Calculated properties

Sc3InO4Cl2Br2 [Fmm2] | HSE06+D3(BJ) | unit-cell volume 916.1 Å³ | number of atoms in the cell 48
PtCu3 [Pm-3m] | HSE06+D3 | cell volume V 48.24 Å³ | number of formula units Z 1
Ti3BO [Cmcm] | r2SCAN meta-GGA | cell volume V 229.2 Å³ | number of atoms in the cell 20
TaRuCo [P6_3/mmc, hexagonal] | HSE06 hybrid DFT | cell volume (Z = 2) 80.62 Å³
sphalerite (ZnS) | DFT (PBE) | unit cell volume 160.9 Å³ | number of formula units Z 4
CoAlCrBSe6 [P-3] | r2SCAN+rVV10 | volume of the unit cell (80 atoms) 1625 Å³
Ti3Pt2Zn [P-3m1, trigonal] | r2SCAN meta-GGA | unit-cell volume 93.90 Å³ | number of atoms in the cell 6
PtGaGe [F-43m, cubic] | PET-OMAD-S (machine-learned potential) | volume of the unit cell (12 atoms) 210.5 Å³ | volume per atom 17.54 Å³
Sb3AsTe3 [R3m, rhombohedral] | r2SCAN+rVV10 | conventional cell volume (hexagonal axes, Z = 3) 636.9 Å³
In4Ga2Sb3As3 [P-4m2] | DFT (PBEsol) | unit cell volume (12 atoms) 352.8 Å³ | volume per atom 29.40 Å³
ordered Sr0.5Ca1.5Si [Pmc2_1, orthorhombic] | PET-OMat-S+D3(BJ) (machine-learned potential) | cell volume V 332.9 Å³ | number of atoms in the cell 12
V2TiS5Te [P3m1] | r2SCAN+rVV10 | unit cell volume (9 atoms) 175.4 Å³